DFT-r2SCAN gives Nb2WFe (P4/mmm) a unit cell volume of 63.60 Å³ and a number of atoms in the cell of 4.
OFR2 gives NbMo3 (Immm) a unit cell volume of 254.8 Å³ and a number of formula units Z of 4.
GFN1-xTB (tight binding) gives NbSi7C8 (P3m1) a unit cell volume of 185.6 Å³, a number of formula units Z of 1 and a volume per atom of 11.60 Å³.
DFT-PBEsol predicts that Co4GeSi (R-3m) has a unit cell volume (hexagonal axes) of 221.2 Å³ and a number of atoms in the cell of 18.